In₄GeSe₄ (space group Pa3̄); HSE; computed minimum direct band gap: 1.52 eV; computed Eg^SOC: 1.40 eV
CuGaSeS (space group I212121); r²SCAN; average QTAIM atomic volume of Cu: 14.4 Å³; average QTAIM atomic volume of Ga: 13.6 Å³; average QTAIM atomic volume of Se: 27.9 Å³; average QTAIM atomic volume of S: 24.6 Å³
RbKPb₂S₃ (space group Cm); HSE (remark: doubtful: the cell and its end members may not have kept one structure); ΔE_mix vs. C2/m K₂Pb₂S₃ and C2/m Rb₂Pb₂S₃: 0.365 meV atom⁻¹
NpHBr₅ (space group C2/c); r2SCAN+rVV10 shifted to the HSE06 gap; computed blueshift of the absorption onset from the bandgap: 0.24 eV; optical absorption edge at 10 μm⁻¹ (direct transitions only): 3.52 eV; optical absorption coefficient for vertical transitions at a wavelength of 589 nm: 0.00 per μm; maximum theoretical PV efficiency for a 0.5-micrometer-thick absorber (direct absorption only): 7.6 %
BaMgTe₂ (space group Pnma); r2SCAN and r2SCAN+rVV10; highest polar LO phonon frequency: 290 cm⁻¹
orthorhombic ZnSiN₂, XPS Si 2p signal, reference: silicon, in space group 227; r²SCAN; binding energy relative to the valence band maximum: 99.37 eV; BE shift: 0.58 eV; core-level shift in the initial-state approximation: -0.79 eV; core-hole screening contribution to the binding energy shift: 1.37 eV
CsPtTeO6 (space group P312); r²SCAN; average on-site plus induced spin moment μs per Pt: 1 μB
Tl₂SnO₃ (space group Pnma); r2SCAN+SOC; electrical conductivity per relaxation time σ/τ of the undoped material at 900 K: 0.0018 ×10¹⁸ per Ω m s
TiZnGa₂ (space group P4/mmm); r²SCAN; C11: 224 GPa; C12: 60.5 GPa; C13: 64.5 GPa; C33: 229 GPa; C44: 70.9 GPa; C66: 83.7 GPa
Cr₅GeB₂ (space group I4/mcm); r²SCAN; modulus of elasticity in shear: 139 GPa; Young's modulus E: 321 GPa; Poisson's ratio ν: 0.15; calculated density: 6.72 g cm⁻³; K: 152 GPa; universal anisotropy factor AU: 0.06
Sr₂AcPaAs₄ (space group P2/m); r2SCAN+rVV10; actinium electric field gradient (Vzz): 11.3 ×10²¹ V/m²; EFG asymmetry parameter η at the Ac site: 0.78
Ag2Mo2O7 (space group P-1); r²SCAN; C44: 15.4 GPa; C55: 19.7 GPa; C66: 16.7 GPa; C14: -2.6 GPa; C15: -3.2 GPa; C16: -8.6 GPa